The (310) surface of Ca3BSb [Pm-3m] was studied in r2SCAN, where its surface energy per unit area equals 0.66 J m-2.
A (010) slab of Ca₂Ni₃ [Cmce] (outermost layer Ca, subsurface Ni) was studied in r2SCAN, where its surface energy per unit area equals 0.88 J m-2.
A (021) slab of molybdenum diphosphide [Cmc2₁] was studied in r2SCAN+rVV10, where its surface energy per unit area equals 1.88 J m-2.
Within r2SCAN, a (010) slab of lanthanum yttrium oxide [Cm] is found to have a surface energy per unit area of 1.25 J m-2.
Within r2SCAN, a (20-25) slab of Hf₂W₃Ru [R-3m] is found to have a surface energy per unit area of 3.15 J m-2.
A (10-14) slab of BeSnO₃ [R-3c] was studied in r2SCAN, where its surface energy per unit area equals 1.34 J m-2.
Within r2SCAN+rVV10, a (104) slab of V₃Tc₃MnRu [P4mm] is found to have a surface energy per unit area of 3.25 J m-2.
A (114) slab of Hg₂Cd₂TeSe₃ [P-4m2] was studied in r2SCAN+rVV10, where its surface energy per unit area equals 0.35 J m-2.
A (001) slab of Hf₂Ta₃ [C2/m] (d_slab = 5.8 Å) was studied in PET-OMat-S (machine-learned potential), where its surface energy per unit area equals 2.04 J m-2.
The (100) surface of SmTl [Pm-3m] (ending in half a plane of Sm over Tl) was studied in r2SCAN, where its surface energy per unit area equals 1.18 J m-2.
Within r2SCAN, a (010) slab of KLi₂As [Pmmn] is found to have a surface energy per unit area of 0.43 J m-2.
The (130) surface of Sc4BiS2 [Cmcm] was studied in r2SCAN+rVV10, where its surface energy per unit area equals 0.91 J m-2.
Within r2SCAN, the (10-10) surface of Y3CuSiS7 [P63] (ending in S over S and Y) is found to have a surface energy per unit area of 0.67 J m-2.
Within HSE06, a (10-10) slab of CoNi₃ [R-3m] (d_slab = 4.2 Å) (remark: doubtful: it includes the strain energy of another functional's geometry) is found to have a surface energy per unit area of 1.68 J m-2.
A (110) slab of Fe₅Ni₃ [Cmmm] was studied in RPBE, where its surface energy per unit area equals 2.04 J m-2.
Within HSE06, a (001) slab of ZrTiN₂ [I4₁/amd] (d_slab = 4.4 Å) (remark: doubtful: it includes the strain energy of another functional's geometry) is found to have a surface energy per unit area of 1.52 J m-2.
A (0001) slab of ZnB₉N [R-3m] (outermost layer Zn, subsurface 3 B) was studied in r2SCAN, where its surface energy per unit area equals 2.47 J m-2.
Within r2SCAN, a (310) slab of V₄Zn₅ [I4/mmm] is found to have a surface energy per unit area of 1.93 J m-2.
A (130) slab of Ti₃SiN [Cmcm] (outermost layer Si, subsurface Ti) was studied in r2SCAN, where its surface energy per unit area equals 1.88 J m-2.
A (001) slab of Ca₃La₁₂Ni₅N₁₅ [P2] was studied in r2SCAN, where its surface energy per unit area equals 0.93 J m-2.
Within r2SCAN, a (011) slab of CsGdBeTe₃ [Cmcm] is found to have a surface energy per unit area of 0.28 J m-2.
A (210) slab of UNi₄Pt [F-43m] was studied in r2SCAN, where its surface energy per unit area equals 2.33 J m-2.
Within r2SCAN+rVV10, a (001) slab of Ag₂ZnIn₂S₅ [Cm] (remark: may be polar) is found to have a surface energy per unit area of 0.61 J m-2.
A (101) slab of Ti₂Ru₄SnSi [I4₁/amd] was studied in r2SCAN+rVV10, where its surface energy per unit area equals 2.85 J m-2.